DFT results

BaF2 (space group P4/nmm, #129) by DFT-r2SCAN => volume of the conventional unit cell 108.6 Å³, number of atoms in the cell 6, volume per atom 18.10 Å³
MgRuNiGa (space group F-43m, #216) by DFT-r2SCAN => volume of the conventional unit cell (Z = 4) 211.6 Å³